Calculations on C4OScTi4 in P4_2/m, #84 with r²SCAN yield a unit cell volume (Z = 4) of 416.8 Å³ and a volume per atom of 10.42 Å³.
With r²SCAN, we obtain for Sr7Hf(BO3)6 in R-3 a unit cell volume (hexagonal axes) of 1273 Å³, a number of atoms in the cell of 96 and a volume per atom of 13.26 Å³.
With r²SCAN+rVV10, we obtain for delta3-MoN a unit cell volume of 159.7 Å³, a number of formula units Z of 8 and a volume per atom of 9.980 Å³.
Calculations on BC2V in P3m1, #156 with PET-OMat-S (machine-learned potential) yield a unit cell volume (8 atoms) of 72.98 Å³.